Within r2SCAN, TiRuIrPt (Pmmm) is found to have a real part of the dielectric function at 633 nm of 15 and an imaginary part of the dielectric constant at a wavelength of 633 nm of 45.

Within r2SCAN, Ca₆ZnIn₅ (Cmmm) is found to have a real part of the dielectric function at 633 nm of -8.9 and an imaginary part of the dielectric constant at a wavelength of 633 nm of 12.